First-principles data

tetragonal HfScLiO4 [No. 119] by DFT-HSE06 -> unit cell volume 167.6 Å³, number of atoms in the cell 14
Ca3SiO5 [Cm] by DFT-r2SCAN -> unit cell volume (Z = 6) 713.9 Å³
tetragonal AlAuCa2O4 [No. 123] by RPBE -> unit cell volume (8 atoms) 111.1 Å³
tetragonal Nb3Ti2S2 [No. 139] by DFT-r2SCAN -> unit cell volume 241.4 Å³, number of formula units Z 2
trigonal Zn3HgSe2Te2 [No. 156] by Stillinger-Weber (force field) -> unit cell volume 212.3 Å³, number of formula units Z 1
tetragonal Zn2Ag4La [No. 139] by PET-OMat-S (machine-learned potential) -> unit cell volume 274.3 Å³, number of atoms in the cell 14
tetragonal ZnCo3 [No. 123] by DFT-r2SCAN -> unit cell volume 45.76 Å³, number of atoms in the cell 4, volume per atom 11.44 Å³
orthorhombic germania [No. 72] by MACE-MPA-0 (machine-learned potential) -> unit cell volume 557.4 Å³, number of atoms in the cell 36
B2SeS [R3m] by DFT-r2SCAN -> unit cell volume (hexagonal axes) 189.2 Å³, number of formula units Z 3
Cu3Au-type Pt3Ti by DFT-r2SCAN -> unit cell volume (4 atoms) 60.40 Å³, volume per atom 15.10 Å³
orthorhombic GeSiO4 [No. 65] by r2SCAN+D3(BJ) -> unit cell volume 101.6 Å³, number of formula units Z 2
Ba2ZrTiO6 [P4/mmm] by rigid-ion Morse (force field) -> unit cell volume (10 atoms) 138.5 Å³, volume per atom 13.85 Å³
rock salt lead(II) sulfide by DFT (LDA) -> unit cell volume 195.8 Å³, number of formula units Z 4, volume per atom 24.47 Å³
cubic Li3Na5O4 [No. 215] by DFT-PBEsol -> unit cell volume 145.0 Å³, number of atoms in the cell 12
rhombohedral ZrAg2TeO6 [No. 148] by DFT-r2SCAN -> unit cell volume (hexagonal axes, 30 atoms) 369.0 Å³
Y4RuAg [F-43m] by DFT-r2SCAN -> unit cell volume 2461 Å³, number of atoms in the cell 96